1. Na2TlCu2Cl6 (space group P-1): r2SCAN+rVV10 DOS at the Fermi level (SOC included) 0.46 per eV per atom
2. Sr2Pt2In (space group #15): r²SCAN DOS at the Fermi level (SOC included) 0.35 per eV per atom
3. Pd14BiSb (space group #123): r²SCAN DOS at the Fermi level (SOC included) 0.80 per eV per atom
4. BaMgPtAg (space group #160): r²SCAN DOS at the Fermi level (SOC included) 0.33 per eV per atom
5. K2PaUTe4 (space group #10): r2SCAN+rVV10 DOS at the Fermi level (SOC included) 0.39 per eV per atom
6. YbRe2 (space group #194): r²SCAN DOS at the Fermi level (SOC included) 1.84 per eV per atom
7. YIrB4 (space group #139): r²SCAN DOS at the Fermi level (SOC included) 0.14 per eV per atom, cohesive energy with SOC 6.57 eV atom⁻¹
8. Mg5Au6Ga (space group #71): r²SCAN DOS at the Fermi level (SOC included) 0.26 per eV per atom
9. La3YAu2 (space group #26): r²SCAN DOS at the Fermi level (SOC included) 0.84 per eV per atom
10. BaAuSb (space group P-6m2): r2SCAN+rVV10 DOS at the Fermi level (SOC included) 0.12 per eV per atom
11. Pt2HfSn (space group #63): r²SCAN DOS at the Fermi level (SOC included) 0.41 per eV per atom
12. BiSn2S4 (space group #166): r2SCAN+rVV10 DOS at the Fermi level (SOC included) 0.57 per eV per atom